Simulation summary

crystal; symmetry; system; theory; result
WMoTe4; Pmn21; sheet, 1 layer; PBE+D3(BJ); cleavage energy 0.58 J m⁻²
BrGa; No. 225; -; r²SCAN+rVV10; net magnetization 0.00 Bohr magnetons per atom
AlF5Mn; No. 63; -; r²SCAN+U; net magnetization 0.00 Bohr magnetons per atom
HfNi4Ga3; Im-3m; -; DFT-r2SCAN; "crystallographic density Dx 9.94 g/cm3; cohesive energy 4.53 eV atom⁻¹; density of states at the Fermi level 0.56 per eV per atom"